DFT results

cubic barium lanthanum platinum oxide (Ba₂LaPtO₆) [Fm3̄m] / r2SCAN / ⟨q_Bader⟩(Ba): 1.59 e / ⟨q_Bader⟩(La): 2.05 e / ⟨q_Bader⟩(Pt): 1.84 e / ⟨q_Bader⟩(O): -1.18 e
TlRa2SbO6 [Fm-3m], 121Sb Mössbauer spectrum / r2SCAN / Sb isomer shift relative to InSb: 7.67 mm/s / antimony nuclear quadrupole coupling e²Qq: 0.00 mm/s
w-aluminum nitride, Zr–H defect pair (Zr_Al–Hᵢ) / PBE0 / binding energy of the complex (> 0 is attractive) for (Zr_Al-Hᵢ)•• formed from Zr_Al• + Hᵢ•: -0.33 eV / binding energy of the complex (> 0 is attractive) for (Zr_Al-Hᵢ)× formed from Zr_Al• + Hᵢ′: 1.32 eV / binding energy of the complex (> 0 is attractive) for (Zr_Al-Hᵢ)′ formed from Zr_Al× + Hᵢ′: 0.79 eV
CrB(010) (Cmcm) on an AlInAs₂(001) (P4̄m2) [zincblende (100)] substrate / r²SCAN+rVV10 / minimum interfacial distance: 2.43 Å / interfacial dipole: -0.0162 eV